Calculations on LiSmCu2P2 (space group P-3m1) with r²SCAN yield an E above hull of 0.0 meV per atom, a DOS at EF of 0.06 per eV per atom, a band value of the electronic specific heat coefficient of 0.90 mJ/(mol K²) and a ρ_calc of 6.24 g/cm³.

Calculations on monoclinic NaTl3V2Cl9 (sodium thallium vanadium chloride) (space group C2/m, monoclinic) with r2SCAN+U+rVV10 yield an E above hull of 27 meV per atom, a DOS at EF of 0.23 per eV per atom, a band value of the electronic specific heat coefficient of 8.0 mJ/(mol K²), a ρ_calc of 4.74 g/cm³ and a spin-orbit-corrected formation energy per atom of -1.425 eV/atom.